Simulation summary

| Formula | Symmetry | Method | Result |
|---|---|---|---|
| As2TeSe2 | Pnma | r2SCAN+rVV10 | cell volume (20 atoms) 527.8 Å³ |
| Sc2TaAlC2 | P63/mmc | PBEsol | unit cell volume (Z = 2) 174.7 Å³ |
| rhombohedral MgZn₄S₄Te | R3m | PET-MAD-S 1.6+D3(BJ) (machine-learned potential) | unit cell volume (hexagonal axes, 30 atoms) 645.7 Å³ |
| monoclinic V₃Co₂Ir | C2/m | PBEsol | volume of the unit cell (12 atoms) 144.5 Å³; volume per atom 12.04 Å³ |
| tetragonal NaAgO | P4/mmm | SevenNet-l3i5 (machine-learned potential) | cell volume V (Z = 1) 48.14 Å³; volume per atom 16.05 Å³ |
| tetragonal HfZr₃Zn₂ | P4mm | BEEF-vdW | unit-cell volume 123.0 Å³; number of atoms in the cell 6 |
| Ti₂CCl₂ MXene | - | rev-vdW-DF2 | unit cell volume (5 atoms) 76.95 Å³ |
| tetragonal V₂Ir₃Al | P4/mmm | r2SCAN | cell volume V 81.59 Å³; number of atoms in the cell 6 |